First-principles data

Calculations on PdNi8Ca3 [R-3m, rhombohedral] with r2SCAN + spin-orbit coupling yield a net spin magnetization of 0.21 T.